DFT results

orthorhombic CuPt<sub>2</sub>Ca<sub>3</sub> in Pnma, (101)-oriented surface; DFT-r2SCAN; work function 2.72 eV
tetragonal Mn<sub>2</sub>YGe<sub>2</sub> in I4/mmm, (103)-oriented surface, no spin; DFT-r2SCAN; work function 4.11 eV
Fe8Co in I4/mmm, (301) surface; DFT-r2SCAN; work function 4.91 eV
hexagonal Pd<sub>2</sub>IrMg<sub>3</sub>Y<sub>3</sub> in P-62m, (0001)-oriented surface, top layer Mg<sub>3</sub>Pd<sub>2</sub>, then Y<sub>3</sub>Ir; DFT-r2SCAN; work function 3.49 eV
hexagonal NbMgB<sub>4</sub> in P6/mmm, (0001)-oriented surface; DFT-r2SCAN; work function 3.67 eV
Nd10Au3As8O10 in I4/m, (101) surface, ending in Nd over O, As, O, Nd and Au; DFT-r2SCAN; work function 3.53 eV
orthorhombic CoMoB in Pnma, (012)-oriented surface, no spin; DFT-r2SCAN; work function 4.55 eV
Chevrel phase Mo<sub>6</sub>HoSe<sub>8</sub>, (11-20)-oriented surface, top layer Se, then Se and Mo; DFT-r2SCAN; work function 5.16 eV
Th3B2C3 in P2/m, (22-1) surface; DFT-PBEsol; work function 2.86 eV
tetragonal TaInBiO<sub>6</sub> in P4<sub>2</sub>nm, (001)-oriented surface, top layer In, then 2 O; DFT-r2SCAN; work function 4.71 eV
Ag<sub>3</sub>AuBa<sub>3</sub>, (100)-oriented film, about 11 Å thick (on the ordered crystal's own axes), with Cu for the outermost Ag; DFT-r2SCAN; work function 2.31 eV
tetragonal AlIrSc<sub>2</sub> in P4/mmm, (110)-oriented surface, 11.6 Å film; DFT-HSE06; work function 4.11 eV
tetragonal ZnPt<sub>2</sub>SrGe in I-4m2, (100)-oriented surface, 4.3 Å film; DFT-r2SCAN (remark: doubtful); work function 3.49 eV
monoclinic CuMn<sub>3</sub> in C2/m, (111)-oriented surface; DFT-r2SCAN; work function 4.67 eV
tetragonal GeMo<sub>2</sub>O<sub>6</sub> in P4<sub>2</sub>/mnm, (110)-oriented surface; r²SCAN+rVV10; work function 5.74 eV
AlB2-type Ga<sub>2</sub>Ba in P6/mmm, (10-11)-oriented surface, top layer Ga, then Ba; DFT-r2SCAN; work function 2.90 eV
ScMnFe in Imma, (101) surface, ending in Sc over Mn; DFT-r2SCAN; work function 3.66 eV
orthorhombic Y<sub>8</sub>Si<sub>11</sub> in Imm2, (013)-oriented surface, top layer Si, then Y; DFT-r2SCAN; work function 3.95 eV
YMgCu2 in P63/mmc, (10-11) surface, ending in Mg over Y; DFT-r2SCAN; work function 3.09 eV
WMo2Al8 in C2/m, (100) surface, 4.5 Å film; DFT-HSE06; work function 3.98 eV
monoclinic Tm<sub>11</sub>Ce<sub>4</sub>S<sub>22</sub> in C2/m, (001)-oriented surface, top layer S, then S and 2 S; DFT-r2SCAN; work function 5.37 eV
RuZr<sub>3</sub>O, (110)-oriented film, about 9 Å thick (on the ordered crystal's own axes), with Hf for the outermost Zr; TASK; work function 3.02 eV
Co3Pt5 in P4/mmm, (100) surface, ending in half a plane of Co2Pt2 over CoPt3; DFT-r2SCAN; work function 5.00 eV
hexagonal CuLi<sub>2</sub>As in P6<sub>3</sub>/mmc, (0001)-oriented surface, top layer Li, then CuAs; DFT-r2SCAN; work function 1.78 eV
tetragonal Rh<sub>4</sub>HfMg<sub>3</sub> in P4/mmm, (113)-oriented surface; DFT-r2SCAN; work function 3.99 eV
Ta2N in P-31m, (0001) surface, ending in half a plane of N over 3 Ta; DFT-r2SCAN; work function 4.85 eV
Mg3TaRh4 in Pmmm, (011) surface, ending in half a plane of MgRh over MgRh and TaRh; DFT-r2SCAN; work function 3.71 eV
orthorhombic AgCa<sub>2</sub>Si<sub>3</sub> in Fmmm, (001)-oriented surface, top layer 2 Ca, then AgSi; DFT-r2SCAN; work function 2.83 eV
D019 GaMn<sub>3</sub> in P6<sub>3</sub>/mmc, (20-21)-oriented surface; DFT-r2SCAN; work function 4.27 eV
L12 hafnium trialuminide, (110)-oriented surface, top layer 2 Al, then HfAl; DFT-r2SCAN; work function 4.11 eV
tetragonal Ni<sub>4</sub>ScMg<sub>3</sub> in P4/mmm, (110)-oriented surface, 8.7 Å film; DFT-r2SCAN; work function 3.93 eV
orthorhombic Ga<sub>2</sub>CuRh in Cmme, (010)-oriented surface, top layer CuGa, then RhGa; DFT-r2SCAN; work function 4.62 eV